First-principles data

At the DFT-r2SCAN level, RhPt4Al5 in P4/mmm, #123 shows a cell volume of 141.8 Å³, a number of formula units Z of 1 and a volume per atom of 14.18 Å³.
At the SevenNet-l3i5 (machine-learned potential) level, Ir2PtCoSi4 in Pm, #6 shows a cell volume of 113.1 Å³ and a number of atoms in the cell of 8.
According to MACE-MPA-0 (machine-learned potential), MoV4 in I4/m, #87 has a cell volume of 138.8 Å³, a number of atoms in the cell of 10 and a volume per atom of 13.88 Å³.
According to r2SCAN+U+rVV10, Cs2RbMn2Cl7 in I4/mmm has a cell volume of 690.0 Å³, a number of formula units Z of 2 and a volume per atom of 28.75 Å³.